{"formula": "barium bismuth scandium oxide (Ba3BiSc2O9)", "sg": "No. 164", "xc": "r2SCAN meta-GGA", "magnetisation μ0M [T]": 0.053, "spin polarisation at the Fermi level [%]": -99}
{"formula": "yttrium cobalt hydride (Y2Co17H3)", "sg": "No. 166", "xc": "r2SCAN meta-GGA", "magnetisation μ0M [T]": 1.32, "spin polarisation at the Fermi level [%]": -65}
{"formula": "potassium plutonium hafnium selenide (K3Pu2HfSe6)", "sg": "No. 12", "xc": "r²SCAN+rVV10", "magnetisation μ0M [T]": 0.38, "spin polarisation at the Fermi level [%]": 100}
{"formula": "C28H28N2NiO2S4", "sg": "No. 2", "xc": "r²SCAN+rVV10", "magnetisation μ0M [T]": 0.035}
{"formula": "TiCoNi2", "sg": "Amm2", "xc": "r2SCAN meta-GGA", "magnetisation μ0M [T]": 0.23, "spin polarisation at the Fermi level [%]": -74}
{"formula": "Ca3Ag(CO3)4", "sg": "No. 5", "xc": "r2SCAN meta-GGA", "magnetisation μ0M [T]": 0.046, "spin polarisation at the Fermi level [%]": -100}
{"formula": "strontium chromium nitride (Sr2CrN3)", "sg": "No. 63", "xc": "r2SCAN meta-GGA", "magnetisation μ0M [T]": 0.047, "spin polarisation at the Fermi level [%]": 59}
{"formula": "magnesium zinc cobalt oxide (MgZn4Co6O16)", "sg": "No. 8", "xc": "r²SCAN+U", "magnetisation μ0M [T]": 0.18}